Calculations on GaSbTe2 (space group No. 166) with r2SCAN+rVV10 yield a total spin moment per formula unit of 0.00 μB.
With DFT-HSE06, we obtain for MgZnS2 (space group No. 122) a total spin moment per formula unit of 0.00 μB.
With r2SCAN+U, we obtain for NiTiMoO6 (space group P-1) a total spin moment per formula unit of 0.00 μB.
With r2SCAN+rVV10, we obtain for Li8Ta2O5F4 (space group No. 10) a total spin moment per formula unit of 0.00 μB.
Calculations on Bi2InO4Br (space group No. 123) with DFT-r2SCAN yield a total spin moment per formula unit of 0.00 μB.
Calculations on Fe4TeSO12 (space group No. 65) with HSEsol (remark: another spin order may be lower) yield a total spin moment per formula unit of 10.01 μB.
Calculations on Al8GeO14 (space group No. 26) with DFT-r2SCAN yield a total spin moment per formula unit of 0.00 μB.
Calculations on BiOS (space group No. 64) with DFT-r2SCAN yield a total spin moment per formula unit of 0.00 μB.
With DFT-r2SCAN, we obtain for Ti2Zn2In (space group No. 83) a total spin moment per formula unit of 0.00 μB.
Calculations on Ba4CdSn11O16 (space group No. 6) with r2SCANh yield a total spin moment per formula unit of 0.00 μB.
With DFT-r2SCAN, we obtain for Mn5Ge3C (space group No. 193) a total spin moment per formula unit of 13.29 μB.
Calculations on Sc2MnO3S (space group No. 187) with DFT-PBE (remark: another spin order may be lower) yield a total spin moment per formula unit of 4.75 μB.
Calculations on Al(CN2)(NH2) (space group I212121) with DFT-PBE yield a total spin moment per formula unit of 0.00 μB.
With DFT-PBEsol, we obtain for LaCdZn2P3 (space group P63mc) a total spin moment per formula unit of 0.00 μB.
With DFT-PBEsol, we obtain for MgCdHf2Re4Fe4 (space group No. 1) (remark: another spin order may be lower) a total spin moment per formula unit of 4.4 μB.
Calculations on FrRa2SbBr2 (space group No. 164) with r2SCAN+rVV10 yield a total spin moment per formula unit of 0.00 μB.
With PBE+rVV10L, we obtain for RhCo (space group No. 166) (remark: another spin order may be lower) a total spin moment per formula unit of 2.24 μB.
Calculations on Cs2KRuH6 (space group Fm-3m) with r2SCAN+SOC (remark: another spin order may be lower) yield a total spin moment per formula unit of 1.00 μB.
Calculations on NbBO4 (space group No. 141) with DFT-HSE06 yield a total spin moment per formula unit of 0.00 μB.
With DFT-r2SCAN, we obtain for Ru2Ir2Co (space group No. 71) (remark: another spin order may be lower) a total spin moment per formula unit of 1.52 μB.
With DFT-PBEsol, we obtain for BaV2O5 (space group No. 12) (remark: another spin order may be lower) a total spin moment per formula unit of 1.38 μB.
With DFT-r2SCAN, we obtain for RhZnGe (space group No. 129) a total spin moment per formula unit of 0.00 μB.
Calculations on LiBa2Th2ONF8 (space group I-4m2) with r2SCAN+rVV10 yield a total spin moment per formula unit of 0.00 μB.
With DFT-r2SCAN, we obtain for ScZrCu2GeSi (space group I4mm) a total spin moment per formula unit of 0.00 μB.
With r2SCAN+rVV10, we obtain for CsInBr4 (space group No. 85) a total spin moment per formula unit of 0.00 μB.
With PBE+U, we obtain for CaMnSiO5 (space group No. 15) (remark: other calculations of this phase find no net moment) a total spin moment per formula unit of 3.00 μB.
Calculations on cubic perovskite KTaO3 with r2SCAN+rVV10 yield a total spin moment per formula unit of 0.00 μB.
Calculations on NaCu7Ga8O16 (space group No. 12) with r2SCANh yield a total spin moment per formula unit of 0.00 μB.
With r2SCAN+U, we obtain for K2MnO4 (space group No. 62) (remark: the magnetic order is undecided) a total spin moment per formula unit of 1.00 μB.
Calculations on MoGe2O6 (space group C2/c) with DFT-HSE06 yield a total spin moment per formula unit of 2.00 μB.
With DFT-PBEsol, we obtain for MgYLuNi9 (space group R3m) (remark: doubtful; another spin order may be lower) a total spin moment per formula unit of 1.58 μB.
With r2SCAN+rVV10, we obtain for Zn3SiAs2Te2 (space group No. 115) a total spin moment per formula unit of 0.00 μB.